Bi2Ge2Se5 (P-3m1) by r²SCAN + spin-orbit coupling (remark: The undoped crystal's own electrons and holes change the coefficient by 10 μV/K or more up to 10¹⁹ per cm³ at 600 K and up to 10²⁰ at 900 K, and the second set's often at heavier doping and lower temperature too. Those values hang on the gap, and on giving electrons and holes the same relaxation time. r2SCAN usually makes a gap too narrow. HSE06 gives these bands a gap of 0.39 eV) → relaxation-time-normalized electrical conductivity of the undoped crystal parallel to the a axis at 300 K 0.011 ×10¹⁸ per Ω m s, relaxation-time-normalized electrical conductivity of the undoped crystal parallel to the a axis at 600 K 0.42 ×10¹⁸ per Ω m s, relaxation-time-normalized electrical conductivity of the undoped crystal parallel to the a axis at 900 K 1.9 ×10¹⁸ per Ω m s, undoped conductivity σ along lattice vector c divided by scattering time τ at 300 K 0.0066 ×10¹⁸ per Ω m s, undoped conductivity σ along lattice vector c divided by scattering time τ at 600 K 0.24 ×10¹⁸ per Ω m s, undoped conductivity σ along lattice vector c divided by scattering time τ at 900 K 0.93 ×10¹⁸ per Ω m s
ZrTa2B6 (P6/mmm) by r²SCAN → electronic DOS at the Fermi energy 0.24 per eV per atom